- MgTi2C (R3m): MACE-MPA-0 (machine-learned potential) volume of the conventional unit cell (hexagonal axes) 180.4 Å³, number of atoms in the cell 12
- LiRu2Si (Fm-3m): GGA-PBEsol unit cell volume (Z = 4) 189.7 Å³, volume per atom 11.85 Å³
- CuPdTi2 (Pm): MACE-MPA-0 (machine-learned potential) cell volume V (Z = 1) 60.04 Å³
- VTaCSi (R3m): MACE-MPA-0 (machine-learned potential) cell volume (hexagonal axes, 12 atoms) 156.1 Å³